First-principles data

When holes in the valence band of B2 AlIr (Pm-3m) is calculated with r2SCAN with spin–orbit coupling (remark: The undoped crystal's own electrons and holes change the coefficient by 10 μV/K or more up to 10²¹ per cm³ at 300 K, up to 10²¹ at 600 K and up to 10²¹ at 900 K, and the second set's often at heavier doping and lower temperature too. Those values, of which some even have their sign reversed, hang on the overlap, and on giving electrons and holes the same relaxation time. HSE06 gives these bands no gap), the Seebeck coefficient at 300 K (doping 1e+18 per cm³) is -3 μV/K, the Seebeck coefficient at 300 K (doping 1e+19 per cm³) is -3 μV/K, the Seebeck coefficient at 300 K (doping 1e+20 per cm³) is -3 μV/K and the Seebeck coefficient at 300 K (doping 1e+21 per cm³) is -3 μV/K.
When holes in the valence band of GeSe2Sr (Pmc2_1) is calculated with HSE06 with spin–orbit coupling, the Seebeck coefficient at 300 K (doping 1e+18 per cm³) is 455 μV/K, the Seebeck coefficient at 300 K (doping 1e+19 per cm³) is 268 μV/K, the Seebeck coefficient at 300 K (doping 1e+20 per cm³) is 125 μV/K and the Seebeck coefficient at 300 K (doping 1e+21 per cm³) is 53 μV/K.